First-principles data

| Compound | Space group | Case | Theory | Result |
|---|---|---|---|---|
| Ta7Mo2Ga3 | P42/mmc | (113) surface | r2SCAN meta-GGA | E_surf 2.3 J/m^2 |
| 4H-SiC | - | Fᵢ–B_C pair | HSE06 hybrid DFT | ε(+2/+1) − E_v 0.36 eV; E_c − ε(+2/+1) 2.78 eV; ε(+1/0) − E_v 0.52 eV; donor ionization energy (+1/0) 2.62 eV; ε(0/−2) − E_v 2.19 eV; E_c − ε(0/−2) 0.95 eV |